DFT results

## Ba2EuNpO6 (space group P-1)
r2SCAN+U results
electrons per atom (filled shells, Np 6d): 1.6
band centre from the Fermi level (filled shells, Np 6d): -4.96 eV
electrons per atom (filled shells, Np 5f): 3.6
band centre from the Fermi level (filled shells, Np 5f): -3.09 eV
electrons per atom (filled shells, O 2p): 4.8
band centre from the Fermi level (filled shells, O 2p): -3.93 eV

## orthorhombic chromium manganese gold nitride (Cr2MnAuN) (space group Pmm2)
r²SCAN results
volume: 13.0 Å³ per atom